First-principles data

ZrS(001) (P4/nmm)/Y2BiO2(101) (I4/mmm)
functional: r²SCAN+rVV10
work of separation: 1.01 J/m²
shortest distance across: 2.20 Å
contact potential: 1.11 eV

GaNd5Se4 (I4/m)
functional: r²SCAN+rVV10
volume: 26.9 Å³/atom

Pt2MgSc2La (P-3m1)
functional: r²SCAN
permittivity at 633 nm (ε1): -2.2
permittivity at 633 nm (ε2): 17

terbium disulfide (P2_1/c), evaluated at temperature T = 600 K
functional: r²SCAN
lattice thermal conductivity: 1.5 W/(m K)
isotopically pure lattice thermal conductivity: 1.5 W/(m K)
lattice thermal conductivity in 100 nm grains: 1.2 W/(m K)
lattice thermal diffusivity: 0.75 mm²/s
isochoric heat capacity: 1.99 MJ/(m³ K)
heat capacity weighted anharmonic linewidth percent of frequency: 4.4

Cu2AgGa8 (C2/m)
functional: r²SCAN
plasma frequency: 6.07 eV
rms Fermi velocity: 8.39 ×10⁵ m/s
resistivity times mean free path: 12.0 ×10⁻¹⁶ Ω m²
lowest plasma frequency: 5.77 eV
highest plasma frequency: 6.59 eV
resistivity times mean free path along best axis: 10.5 ×10⁻¹⁶ Ω m²

AlB5N6 (P3m1), (0001) in-plane biaxial strain of +0.75%
functional: HSE06+BSE
binding energy of the lowest direct exciton: 0.766 eV
energy of the lowest bright exciton: 5.661 eV
refractive index at 589 nm with excitons: 2.147

ZnNi15Co4 (P4/mmm)
functional: r²SCAN
states at the Fermi level per eV per atom of its element (Co 3d): 1.33
states at the Fermi level per eV per atom of its element (Ni 3d): 0.73
states at the Fermi level per eV per atom of its element (Zn 3d): 0.011

MoTi2C3 (P6_3/mmc)
functional: r²SCAN
shear modulus: 216 GPa
Young's modulus: 521 GPa